Simulation summary

Calculations on ScMgAg₃ (Cmcm) with r²SCAN yield an interband part of Im ε(ω) at a photon energy of 3 eV of 8.2 and an interband part of Im ε(ω) at a photon energy of 5 eV of 6.0.

Calculations on Hf₆WZn₅ (Cmmm) with r²SCAN yield a Drude plasma frequency of 2.59 eV, an rms band velocity at the Fermi level of 2.70 ×10⁵ m/s, a ρλ of 20.9 ×10⁻¹⁶ Ω m², a minimum unscreened plasma frequency of 2.08 eV, a largest principal plasma frequency of 3.06 eV and a resistivity–mean free path product along the best axis of 15.6 ×10⁻¹⁶ Ω m².

With r²SCAN, we obtain for LiPd₂Pb (Fm3̄m) a stiffness matrix element C11 of 102 GPa, a stiffness matrix element C12 of 103 GPa and a stiffness matrix element C44 of 39.4 GPa.

With r2SCAN+rVV10, we obtain for a-Pb–Bi–Ba–O (23.3 at.% Pb, 14 at.% Bi, 9.3 at.% Ba and 53.5 at.% O) (remark: a learned potential made the glass) a Cahill minimum lattice thermal conductivity at room temperature of 0.34 W/(m K), a glass-limit thermal conductivity from Cahill's formula for T ≫ ΘD of 0.35 W/(m K), a compressional wave velocity of 2.30 km s⁻¹ and a transverse sound velocity of 1.25 km s⁻¹.

With r2SCAN0, we obtain for AgCd₂F₅ (Cmcm) a volume of 16.1 A^3/atom.

Calculations on the hexagonal MoSe₂(0001)/cubic Cu₃TaSe₄(110) interface with r2SCAN+rVV10 yield a work of separation per unit area of 0.36 J/m2, a d_min (film–substrate) of 2.36 Å and a dipole potential step across the interface of -0.41 eV.

Calculations on Sr₃Ni₆Sb₄As₂ (Immm) with r²SCAN yield a real relative permittivity (n² − k²) at 633 nm of -3.5 and an imaginary dielectric function ε2(633 nm) of 12.

Calculations on KNaSe₅ (Cm) with r2SCAN+rVV10 shifted to the HSE06 gap yield a calculated onset energy in excess of the band gap Eg of 0.47 eV, an E_onset (direct absorption, α = 10/μm) of 1.96 eV, a direct absorption coefficient at 589 nm of 17 per μm and an ideal solar cell efficiency for a 0.5 μm thick absorber with direct absorption only of 19.3 %.

Calculations on Sb substituting for As in IrAsTe (P213) (1 in 8) with SevenNet-0 (machine-learned potential) yield a substitution energy E_sub of 0.18 eV.

With r2SCAN+rVV10, we obtain for RbSiSe₃ (P1̄) a rubidium 4p occupation number per atom of 6.0, a centroid of the occupied Rb 4p PDOS (E_VBM = 0) of -10.42 eV, a silicon 3p occupation number per atom of 2.3, a selenium 4p occupation number per atom of 4.5 and a centroid of the occupied Se 4p PDOS (E_VBM = 0) of -2.18 eV.

Calculations on electrons in SrCaAs2O7 (P-1) with HSE06 + SOC yield a max. power factor/τ (T = 300 K) of 2.8 ×10¹⁰ W/(m K² s), a max. power factor/τ (T = 600 K) of 7.7 ×10¹⁰ W/(m K² s) and a max. power factor/τ (T = 900 K) of 14 ×10¹⁰ W/(m K² s).

Calculations on Ni₇Au₂ (P6̄2m) with r²SCAN yield a density of states N(E) averaged over approximately EF ± 0.2 eV of 1.132 states/eV per atom, a near-EF spin polarization of -72.24 %, an elastic modulus C11 of 140.1 GPa, an elastic modulus C12 of 270.0 GPa, an elastic modulus C13 of 114.6 GPa and an elastic modulus C33 of 306.3 GPa.

Calculations on Cl replacing F (ClF) (5-fold site) in Rb₂CuF₅ (P4/mmm) (substituted fraction x = 1/20) with r²SCAN yield a net spin magnetic moment per cell of 4 μ_B and a maximum site-projected spin moment of 1.187 μ_B.

Calculations on InSbO₄ (Cmmm) (T = 600 K) with r²SCAN yield a cubic force at classical thermal amplitudes (% of harmonic) of 19, a percentage contribution of four-phonon processes to the scattering of heat-carrying phonons of 13 and a percentage contribution of tunneling to thermal conductivity of 3.

With r²SCAN, we obtain for a (010)-oriented CsNS₂O₄F₂ surface (P2₁/c) (top layer O, then O and SO₂, from the bulk band edges) a surface ionization potential of 8.09 eV.

Calculations on Sr₃MgIr₂O₉ (P3̄m1) with r²SCAN yield a net magnetization of 0.00 μB per atom.

Calculations on La₁₅GdO₂₄ (C2) with r2SCAN and HSE06 yield a high-frequency dielectric constant of 3.73, an ionic contribution to the dielectric constant of 13.2, an index of refraction of 1.93, a Δn of 0.001, an optical reflectivity at photon energies below Eg of 0.101 and an optical polarizability of 83.0 Å³ per formula unit.

With r2SCAN+rVV10, we obtain for Rb₂AgAsCl₆ (Fm3̄m) a principal component of the electric field gradient at the rubidium site of 0.00 ×10²¹ V/m², a principal component of the electric field gradient at the silver site of 0.00 ×10²¹ V/m², a principal component of the electric field gradient at the arsenic site of 0.00 ×10²¹ V/m², a principal component of the electric field gradient at the chlorine site of 16.1 ×10²¹ V/m², a Cl-site field-gradient asymmetry parameter of 0.00 and an absolute value of the nuclear quadrupole coupling constant of chlorine of 31.8 MHz.

With r2SCAN+U, we obtain for LaMnFeO5 (Pbam) a magnetic polarization J of 0.24 T.

Calculations on La₃Bi₂Se (P3̄m1) with r2SCAN+rVV10 yield a volume of 33.5 A^3/atom.

Calculations on Cl replacing O (ClO) in BiSb₃O₉ (P2₁/m) (Wyckoff 2e, x = 0.11, y = 0.25, z = 0.99, equilibrated with the competing phases the compound would decompose into) with r2SCAN with HSE06 band edges (remark: further charges may be stable) yield a formation energy in the +1 charge state with the Fermi level at the valence band maximum of -0.42 eV.

Calculations on HfSnO₄ (Cmmm) with r²SCAN yield a lattice vibrational free energy at 50 K of 68 meV per atom, a lattice vibrational free energy at 100 K of 67 meV per atom, a lattice vibrational free energy at 200 K of 58 meV per atom, a lattice vibrational free energy at 298 K of 42 meV per atom, a lattice vibrational free energy at 600 K of -42 meV per atom and a lattice vibrational free energy at 1000 K of -209 meV per atom.

With r²SCAN, we obtain for RbBS₃ (P2₁/c) (T = 300 K) a wavenumber below which modes carry 50% of the heat in a polycrystal with 100 nm grains of 65 cm^-1 and a wavenumber below which modes carry 90% of the heat in a polycrystal with 100 nm grains of 259 cm^-1.

Calculations on hole transport in NdPdAs (P6₃/mmc) with r2SCAN + SOC (remark: The undoped crystal's own electrons and holes change the coefficient by 10 μV/K or more up to 10²⁰ per cm³ at 300 K, up to 10²¹ at 600 K and up to 10²¹ at 900 K, and the second set's often at heavier doping and lower temperature too. Those values, of which some even have their sign reversed, hang on the overlap, and on giving electrons and holes the same relaxation time. r2SCAN can close a real gap. In the DFT code and without spin-orbit coupling, HSE06 gives these bands no gap) yield a max. power factor/τ (T = 300 K) of 0.81 ×10¹⁰ W/(m K² s), a max. power factor/τ (T = 600 K) of 1.9 ×10¹⁰ W/(m K² s) and a max. power factor/τ (T = 900 K) of 2.3 ×10¹⁰ W/(m K² s).

Calculations on Fe₅Pd₆Au (Immm) with r2SCAN + SOC yield a spin magnetization of 1.25 T.

Calculations on Ba₂CoN₂ (C2/m) with r²SCAN yield an E_hull of 45 meV per atom, an E_coh of 4.23 eV/atom and a density of 5.88 g/cm^3.

With r²SCAN, we obtain for AlVO₄ (C2/m) an electron effective mass m* of 4.10 mₑ.

Calculations on Cr3Co3B8 (Pmm2) with r²SCAN yield a ρ × λ (worst axis) of 50.2 ×10⁻¹⁶ Ω m² and a current spin polarization of 2 %.

With GW (G₀W₀@r2SCAN), we obtain for Ca₂PdH₄ (I4/mmm) (start: r²SCAN) a calculated bandgap energy of 0.00 eV.

Calculations on La3Ir2In4 (P-6) with r²SCAN yield a density of electronic states at εF of 0.54 per eV per atom.

With LDA, we obtain for a neutral F vacancy (2-fold site) in CsMgTlF4 (I4mm) (35-atom cell) a calculated largest gap near EF of 3.622 eV and a calculated occupied-unoccupied gap of 0.000 eV.

Calculations on Ba₃Sr₂Ir (C2/c) with r2SCAN+rVV10 yield a net magnetization of 0.04 μB per atom.